Computed values

monoclinic Cu₂SiS₃ (Cc, #9), diffusion of interstitial Cu, ion charge: 1, path: the easiest that leads in all three directions
functional: r²SCAN on a learned potential's paths
3D migration barrier: 0.25 eV

monoclinic TlHg₅Cl₁₁ (C2/m, #12), diffusion of interstitial Tl, ion charge: 1, path: the easiest that leads in all three directions
functional: r²SCAN+rVV10 on a learned potential's paths
3D migration barrier: 1.12 eV

hexagonal GdAgSi (P-62m, #189), Gd vacancy (V(Gd)) diffusion, path: the easiest that leads in all three directions
functional: r²SCAN on a learned potential's paths
3D migration barrier: 3.18 eV